Computed values

Calculations on amorphous Fe0.71B0.18Zr0.11 with DFT-r2SCAN (remark: a learned potential made the glass) yield an isochoric specific heat capacity from harmonic phonons at 100 K of 0.227 J g⁻¹ K⁻¹, an isochoric specific heat capacity from harmonic phonons at 150 K of 0.316 J g⁻¹ K⁻¹, an isochoric specific heat capacity from harmonic phonons at 200 K of 0.369 J g⁻¹ K⁻¹, an isochoric specific heat capacity from harmonic phonons at 250 K of 0.402 J g⁻¹ K⁻¹, an isochoric specific heat capacity from harmonic phonons at 300 K of 0.422 J g⁻¹ K⁻¹ and an isochoric specific heat capacity from harmonic phonons at 400 K of 0.446 J g⁻¹ K⁻¹.
Calculations on Tl3MnAl2Te6 (C2/m) with r2SCAN+rVV10 yield a μ_Mn of 4.26 μB.
Calculations on V12Al3C8 (P63/mcm) with DFT-r2SCAN yield an interband contribution to ε2 at 3 eV of 15 and an interband contribution to ε2 at 5 eV of 14.
With r2SCAN+SOC, we obtain for holes in AlF3 (Im-3) (remark: The holes are so heavy that they may hop rather than move in bands, which the calculation assumes) a S at carrier concentration 1e+18 cm⁻³ and T = 300 K of 823 uV/K, a S at carrier concentration 1e+19 cm⁻³ and T = 300 K of 624 uV/K, a S at carrier concentration 1e+20 cm⁻³ and T = 300 K of 427 uV/K and a S at carrier concentration 1e+21 cm⁻³ and T = 300 K of 234 uV/K.
With r2SCAN with HSE06 band edges, we obtain for the Cr_{La} defect in SrLa2O4 (Fd-3m) a zero-phonon line for electron capture in charge state +1 of 2.92 eV, a structural relaxation energy after a defect of charge +1 captures an electron of 1.88 eV, an average vibrational quantum for electron capture by a centre of charge +1 of 48 meV, a classical activation energy for non-radiative electron capture by a centre of charge +1 of 0.15 eV, a luminescence peak if a centre of charge +1 captures an electron radiatively of 1.04 eV and a luminescence band width at 300 K for capture of an electron by the defect with charge +1 of 0.83 eV.
With HSE06+SOC, we obtain for the Al0.75Ga0.25As0.75Sb0.25/Ge heterojunction on Ge(110) (remark: this method failed a lab check: barrier for electrons) a band offset CBM(Ge) − CBM(Al0.75Ga0.25As0.75Sb0.25) of 0.069 eV.
With DFT (LDA), we obtain for BaAgSO (Pmmm) (remark: doubtful: the cell and its end members may not have kept one structure) a ΔH_mix relative to BaAgO2 (P4/mmm) and BaAgS2 (P4/mmm) of 204.3 meV/atom.
Calculations on BaSr2RhO6 (P21/c) with DFT-r2SCAN yield an average spin moment per Rh atom including induced moments of 3 μB.